Calculated properties

Cs3AuTe2 [R-3c] by r²SCAN+rVV10 shifted to the HSE06 gap => direct absorption edge (α = 1 μm⁻¹) 3.32 eV, computed energy difference ΔE (absorption onset minus band gap) 0.56 eV, direct absorption edge (α = 10 μm⁻¹) 3.61 eV, direct absorption coefficient at 589 nm 0.00 per μm, ideal solar conversion efficiency of a 0.5 micron thick PV cell without phonon-assisted absorption 2.3 %
K2PuBr2Cl4 [C2/m] by r²SCAN+U => absolute value of the spin moment μS at the Pu site (SOC included) 3.70 μ_B, net spin magnetisation including spin-orbit coupling 3.86 μB per formula unit